Computed values

We ran r²SCAN+rVV10 on Pb2BrCl3 (#12) and found that its net moment is 0.00 μB/formula unit.
When the sodium yttrium vanadium oxide NaYV2O6 (#26) is calculated with DFT (r2SCAN) (remark: the magnetic order is undecided), the magnetic moment is 0.00 μB per formula unit.
When Co2Ni5Rh4 intermetallic (#12) is calculated with DFT (r2SCAN), the total spin moment per formula unit is 11.65 μB.
We ran DFT (PBE) on the iron nickel boride FeNi3B3 (#9) (remark: another spin order may be lower) and found that its magnetic moment per formula unit is 1.24 μB.